Computed values

Formula  Symmetry  Case  Theory  Result
DySi3O  P-3m1  temperature: 300  Boltzmann equation in the hybrid HSE06  average lattice thermal conductivity at room temperature from the Boltzmann transport equation (HSE06) 17.23 W/(m K); lattice thermal conductivity along the least conductive direction at room temperature (BTE, HSE06) 4.66 W/(m K); ratio of largest to smallest principal lattice thermal conductivity at room temperature from the phonon Boltzmann equation at the HSE06 level 5.04; HSE06-BTE average phonon linewidth normalized by frequency at room temperature 0.84 %; wave-like tunneling fraction of κ_L at room temperature from the Boltzmann transport equation with HSE06 1.51 %
HfSnO4  Cmmm  temperature: 300, grain: 20  Boltzmann equation in the hybrid HSE06  average lattice thermal conductivity at room temperature from the Boltzmann transport equation (HSE06) 33.68 W/(m K); lattice thermal conductivity along the least conductive direction at room temperature (BTE, HSE06) 25.49 W/(m K); ratio of largest to smallest principal lattice thermal conductivity at room temperature from the phonon Boltzmann equation at the HSE06 level 1.88; HSE06-BTE average phonon linewidth normalized by frequency at room temperature 1.03 %; wave-like tunneling fraction of κ_L at room temperature from the Boltzmann transport equation with HSE06 0.95 %; average lattice thermal conductivity at room temperature for a grain size of 20 nm (HSE06) 9.7 W/(m K)